ReH6Cl12 in P-1 was studied in r²SCAN+rVV10 shifted to the HSE06 gap, where its principal refractive index at 589 nm (12° from a) equals 2.08, its refractive index at 589 nm for light polarized at 17° to b equals 2.32 and its index of refraction at 589 nm almost perpendicular to the ab-plane equals 2.47. Al5As3S3 in Pmm2 was studied in r²SCAN shifted to the HSE06 gap, where its refractive index at 589 nm for light polarized along a equals 2.64, its refractive index for 589 nm light polarised parallel to the b-axis equals 2.62 and its n (E ∥ c, λ = 589 nm) equals 2.65. Within r²SCAN shifted to the HSE06 gap, LiAgInF6 in P4_2nm is found to have a RI at 589 nm (polarization ⊥ c) of 1.71 and a n (E ∥ c, λ = 589 nm) of 1.59. Tl4NpO5 in I4/m was studied in r²SCAN shifted to the HSE06 gap, where its RI at 589 nm (polarization ⊥ c) equals 2.66 and its n (E ∥ c, λ = 589 nm) equals 2.63. simonite TlHgAs3S6 was studied in r²SCAN shifted to the HSE06 gap, where its refractive index for 589 nm light polarised parallel to the b-axis equals 2.65, its refractive index along a* (λ = 589 nm) equals 2.73 and its n (E ∥ c, λ = 589 nm) equals 2.94. Within r²SCAN shifted to the HSE06 gap, CaAc2RhO6 in P2_1/c is found to have a 589 nm refractive index for polarization 18° off the c-axis of 1.12, a refractive index for 589 nm light polarised parallel to the b-axis of 1.38 and a principal refractive index at 589 nm (17° from a) of 1.25. CsNaLiSb in P2_1/m was studied in r²SCAN+rVV10 shifted to the HSE06 gap, where its refractive index for 589 nm light polarised parallel to the b-axis equals 3.01, its index of refraction at 589 nm almost perpendicular to the ab-plane equals 3.15 and its principal refractive index at 589 nm (6° from a) equals 3.38. Within r²SCAN+rVV10 shifted to the HSE06 gap, C2H9N4NaO3S in P-1 is found to have a principal refractive index at 589 nm (9° from a) of 1.54, a RI at 589 nm (⊥ ac plane) of 1.71 and a 589 nm refractive index for polarization 15° off the c-axis of 1.81. Ni3OF5 in P1 was studied in r²SCAN+U shifted to the HSE06 gap, where its 589 nm refractive index for polarization 27° off the c-axis equals 1.71, its refractive index at 589 nm for light polarized at 46° to b equals 1.71 and its principal refractive index at 589 nm (53° from a) equals 1.76. Within r²SCAN shifted to the HSE06 gap, NaBi2RhO6 in R3 is found to have a RI at 589 nm (polarization ⊥ c) of 1.86 and a n (E ∥ c, λ = 589 nm) of 1.88. Within r²SCAN+rVV10 shifted to the HSE06 gap, Rb2Cr2SnSe6 in C2/m is found to have a refractive index n for 589 nm light polarised normal to (001) of 2.69, a refractive index at 589 nm for light polarized along a of 3.60 and a refractive index for 589 nm light polarised parallel to the b-axis of 3.69. MgV2O2F6 in P1 was studied in r²SCAN+U shifted to the HSE06 gap, where its index of refraction at 589 nm almost perpendicular to the ab-plane equals 1.54, its refractive index at 589 nm for light polarized at 4° to b equals 1.79 and its principal refractive index at 589 nm (6° from a) equals 1.93. K3GeSe3 in C2/m was studied in r²SCAN+rVV10 shifted to the HSE06 gap, where its principal refractive index at 589 nm (49° from a) equals 2.22, its refractive index for 589 nm light polarised parallel to the b-axis equals 2.24 and its 589 nm refractive index for polarization 23° off the c-axis equals 2.25. C11H12F3NO2 in P2_1 was studied in r²SCAN+rVV10 shifted to the HSE06 gap, where its principal refractive index at 589 nm (27° from a) equals 1.59, its refractive index for 589 nm light polarised parallel to the b-axis equals 1.71 and its 589 nm refractive index for polarization 36° off the c-axis equals 1.72. C9H10N2O4S in P21 was studied in r²SCAN+rVV10 shifted to the HSE06 gap, where its principal refractive index at 589 nm (3° from a) equals 1.73, its refractive index for 589 nm light polarised parallel to the b-axis equals 1.73 and its index of refraction at 589 nm almost perpendicular to the ab-plane equals 1.84. Within r²SCAN+rVV10 shifted to the HSE06 gap, BaSr2CdBr8 in P2/m is found to have a 589 nm refractive index for polarization 24° off the c-axis of 1.81, a principal refractive index at 589 nm (24° from a) of 1.81 and a refractive index for 589 nm light polarised parallel to the b-axis of 1.84.